Calculated properties

1. Ba3SrTe4 in Pm-3m, cubic: PET-OMAD-S (machine-learned potential) cell volume (8 atoms) 324.4 Å³
2. Zr3NiRhAuAl3 in P-6, hexagonal: DFT (r2SCAN) cell volume (Z = 1) 154.9 Å³, volume per atom 17.21 Å³
3. Ni3CuAl6 in P3m1, trigonal: SOGGA cell volume (Z = 1) 136.6 Å³
4. SrMgTe2 in P4/mmm: MACE-MPA-0 (machine-learned potential) cell volume 132.2 Å³, number of formula units Z 1
5. MnCo8 in I4/mmm, tetragonal: SevenNet-l3i5 (machine-learned potential) cell volume 195.8 Å³, number of formula units Z 2
6. calcite-type cadmium(II) carbonate: DFT (PBEsol) cell volume (hexagonal axes, 30 atoms) 342.3 Å³
7. LaPtCdCu in F-43m, cubic: DFT (PBE) cell volume 339.7 Å³, number of atoms in the cell 16, volume per atom 21.23 Å³
8. InGa2PSb2 in P3m1, trigonal: PET-MAD-S 1.6 (machine-learned potential) cell volume (6 atoms) 167.2 Å³